Calculated properties

At the r2SCAN+rVV10 level, Cs2Ni2PdS4 (space group Fmmm) shows a cell volume per atom of 24.2 Å^3/atom. At the HSE06+D3 level, CuHgInTe3 (space group No. 9) shows a cell volume per atom of 30.4 Å^3/atom. According to r2SCAN+rVV10, C28H16N10NiS4 (space group I-4) has a cell volume per atom of 11.4 Å^3/atom. According to PET-OMat-S (machine-learned potential), WAg2Ni (space group No. 47) has a cell volume per atom of 15.4 Å^3/atom.